We ran r2SCAN+rVV10 on Sc4SiSe3 in I4/mmm and found that its magnetic moment per formula unit is 0.00 μB.

We ran r2SCAN+rVV10 on GdLuCu2Se4 in P2/m and found that its magnetic moment per formula unit is 0.00 μB.

When Y8MnFe3Sc3AlO24 in Cc is calculated with DFT (r2SCAN), the magnetic moment per formula unit is 0.00 μB.

When cesium trifluorozincate (CsZnF3) in P63/mmc is calculated with DFT (r2SCAN), the magnetic moment per formula unit is 0.00 μB.

We ran r2SCAN+rVV10 on ZrNbTe2I2 in Imm2 and found that its magnetic moment per formula unit is 0.00 μB.

We ran r2SCAN+rVV10 on caesium orthovanadate (Cs3VO4) in I-43m and found that its magnetic moment per formula unit is 0.00 μB.

When Sc2NCl2 in P-3m1 is calculated with vdW-DF3-opt2, the magnetic moment per formula unit is 0.00 μB.

We ran rev-vdW-DF2 on calcite-type nickel(II) carbonate (remark: in its own antiferromagnetic order) and found that its magnetic moment per formula unit is 0.00 μB.

When Sr2TaN3 in Cmc21 is calculated with DFT (r2SCAN), the magnetic moment per formula unit is 0.00 μB.

When Li2ScNiAl2 in Cmcm is calculated with DFT (PBE), the magnetic moment per formula unit is 0.00 μB.

We ran r2SCAN+rVV10 on Fr2OsO3 in P63/mmc and found that its magnetic moment per formula unit is 0.00 μB.

When Ba2GeTe4 in P21/m is calculated with DFT (r2SCAN), the magnetic moment per formula unit is 0.00 μB.

We ran r2SCAN+U on CsNpNbO6 in Imma and found that its magnetic moment per formula unit is 0.00 μB.

When SrAsFeMnO6 in R3 is calculated with DFT (PBE) (remark: another spin order may be lower), the magnetic moment per formula unit is 2.0 μB.

We ran DFT (r2SCAN) on Bi3NiGe2Sb3O18 in P321 and found that its magnetic moment per formula unit is 0.00 μB.

When SrCe2O4 in I-42d is calculated with DFT (r2SCAN) (remark: the magnetic order is undecided), the magnetic moment per formula unit is 2.00 μB.

We ran DFT (r2SCAN) on YCuS2 in P212121 and found that its magnetic moment per formula unit is 0.00 μB.

We ran LAK on MnFeSi4 in P4/mmm and found that its magnetic moment per formula unit is 0.95 μB.

When BeZn8As6 in P-1 is calculated with DFT (r2SCAN), the magnetic moment per formula unit is 0.00 μB.

When Co2FeGa in Fm-3m is calculated with r2SCAN0, the magnetic moment per formula unit is 7.0 μB.

When RhOsO4 in Cmmm is calculated with DFT (r2SCAN), the magnetic moment per formula unit is 0.00 μB.

We ran DFT (r2SCAN) on LiFe5F12 in Cmmm (remark: another spin order may be lower) and found that its magnetic moment per formula unit is 4.66 μB.

We ran r2SCAN+rVV10 on NdSe2 in P21/c (remark: 4f moments left out) and found that its magnetic moment per formula unit is 0.00 μB.

When Mg7Ga8SnSe12S8 in P-1 is calculated with HSE06+D3, the magnetic moment per formula unit is 0.00 μB.

We ran vdW-DF-cx on CrNiF6 in R-3 and found that its magnetic moment per formula unit is 0.00 μB.

We ran r2SCAN+U+rVV10 on RbCrCl3 in P4/mbm and found that its magnetic moment per formula unit is 4.0 μB.

We ran r2SCAN+rVV10 on Mg2Co3O5 in Imm2 (remark: another spin order may be lower) and found that its magnetic moment per formula unit is 9.0 μB.

When AgZnFeF6 in P321 is calculated with DFT (r2SCAN) (remark: another spin order may be lower), the magnetic moment per formula unit is 1.67 μB.

When Ni2MnGa in I4/mmm is calculated with DFT (PBEsol), the magnetic moment per formula unit is 4.05 μB.

We ran r2SCAN+rVV10 on K7BiTe2 in Immm and found that its magnetic moment per formula unit is 0.00 μB.

We ran DFT (PBEsol) on Ta4VCr2N7 in C2/m (remark: doubtful; another spin order may be lower) and found that its magnetic moment per formula unit is 3.15 μB.

When dilead trioxide (Pb2O3) in P21/c is calculated with r2SCAN+rVV10, the magnetic moment per formula unit is 0.00 μB.